Simulation summary

[r2SCAN+rVV10] Pt(111) deposited on YB4(001), coincidence cell 3: interfacial work of separation = 4.58 J/m^2, shortest distance across the interface = 2.08 angstrom, contact potential = 2.57 eV
[LDA] Br3CsRb2 (#164): lowest optical phonon frequency at Γ (imaginary shown as negative) = 49.66 1/cm
[r2SCAN] anatase titania (#141), N–F defect pair (NO–FO): minimum energy found with respect to the nearest pair for charge 0 and defect–defect distance 3.73 Å = 0.07 eV, minimum energy found with respect to the nearest pair for charge 0 and defect–defect distance 3.78 Å = -0.06 eV, minimum energy found with respect to the nearest pair for charge 0 and defect–defect distance 3.97 Å = -0.08 eV, minimum energy found with respect to the nearest pair for charge 0 and defect–defect distance 4.51 Å = 0.09 eV
[r2SCAN] Ti2Ni4Al3 (P-3m1): C_abs/V of a small sphere in water (400–700 nm) = 10 μm²/μm³, C_abs/V of a small sphere in water (700–1350 nm) = 6.2 μm²/μm³
[r2SCAN with HSE06 band edges] rhombohedral LaOF (R-3m), interstitial F: (−/+) CTL above the VBM = 1.30 eV, (−/+) CTL below the CBM = 4.55 eV
[r2SCAN] Mg4SnN4 (P-1): principal EFG component Vzz at the Sn site = -12.7 ×10²¹ V/m², Sn quadrupolar asymmetry parameter ηQ = 0.41
[r2SCAN+rVV10] CdCs2Rb2Sb2 (#166), 121Sb Mössbauer spectrum: Sb isomer shift δ (vs. InSb) = 0.47 mm/s, Sb quadrupole interaction eQV_zz = -6.98 mm/s, principal EFG component Vzz at the Sb site = 15.9 ×10²¹ V/m², Sb quadrupolar asymmetry parameter ηQ = 0.00
[r2SCAN + SOC] Ag2Bi2O2SSe (#99), electrons (remark: The undoped crystal's own electrons and holes change the coefficient by 10 μV/K or more up to 10¹⁸ per cm³ at 600 K and up to 10¹⁹ at 900 K, and the second set's often at heavier doping and lower temperature too. Those values hang on the gap, and on giving electrons and holes the same relaxation time. r2SCAN usually makes a gap too narrow. HSE06 gives these bands a gap of 0.92 eV): thermoelectric power at 600 K and a carrier density of 1e+18 cm⁻³ = -399 μV/K, thermoelectric power at 600 K and a carrier density of 1e+19 cm⁻³ = -235 μV/K, thermoelectric power at 600 K and a carrier density of 1e+20 cm⁻³ = -102 μV/K
[r2SCAN+rVV10 shifted to the HSE06 gap] Ba3S7Zr2 (#139): theoretical onset–gap separation (E_onset − E_gap) = 0.40 eV, lowest photon energy with direct absorption coefficient α_dir ≥ 10 μm⁻¹ = 2.49 eV, direct optical absorption coefficient α at λ = 589 nm = 0.81 per μm, theoretical maximum power conversion efficiency of a 0.5 μm thick solar cell from direct absorption = 17.4 %
[PBEsol] D022 Pd3V (#139), Pb-for-Pd substitution (Pb_Pd) (site 1 of 2), 1 in 24 (remark: doubtful: the cell isn't fully relaxed): energy of substitution = 0.63 eV
[HSE06 + SOC] CaN2SrZn (#107): ni at 900 K = 5.9e+15 per cm³
[r2SCAN] P2RuV (#26): C11 = 245 GPa, C12 = 122 GPa, C13 = 100 GPa, C22 = 328 GPa, C23 = 138 GPa, C33 = 332 GPa
[HSE06] YbCmV2O8 (#119): theoretical minimum vertical gap between the valence and conduction bands = 3.98 eV
[r2SCAN shifted to the HSE06 gap] K2NaMoO3F3 (P42nm): refractive index in the long-wavelength limit = 1.72, electronic dielectric constant = 2.96, real part of the complex refractive index at 589 nm = 1.75, double refraction at long wavelengths = 0.024, 589 nm birefringence = 0.030, Abbe number = 29
[r2SCAN+rVV10] STaTe (#11): electron occupation of the 5d subshell per tantalum atom = 4.0, centre of gravity of the occupied Ta 5d states with respect to the Fermi energy = -2.98 eV, electron occupation of the 5s subshell per tellurium atom = 1.8, centre of gravity of the occupied Te 5s states with respect to the Fermi energy = -11.18 eV, electron occupation of the 5p subshell per tellurium atom = 4.2, centre of gravity of the occupied Te 5p states with respect to the Fermi energy = -2.72 eV
[r2SCAN] GePt2Zr2 (#127): Drude plasma energy ħΩ_p = 4.45 eV, rms Fermi velocity ⟨v_F²⟩^(1/2) = 6.00 ×10⁵ m/s, resistivity–mean free path product (ρλ) = 15.4 ×10⁻¹⁶ Ω m², lowest free-carrier plasma energy = 3.29 eV, largest principal value of ωp = 6.15 eV, product of resistivity and electron mean free path along the most favourable axis = 8.29 ×10⁻¹⁶ Ω m²